Simulation summary

CaSr$_{3}$Zn$_{2}$ in P4mm, lattice fixed to that of BaSr$_{3}$Zn$_{2}$ by SCAN => density of states N(E) averaged over approximately E$_{F}$ ± 0.2 eV 0.887 states/eV per atom
CaF2-type CoSi$_{2}$, -1% (001) biaxial strain by OFR2 => density of states N(E) averaged over approximately E$_{F}$ ± 0.2 eV 0.339 states/eV per atom, Fermi velocity averaged over the Fermi surface 7.475 10⁵ m/s, E$_{strained}$ − E$_{unstrained}$ 1.837 meV/atom, mean in-plane stress σ$_{∥}$ (positive = tensile) -2.260 GPa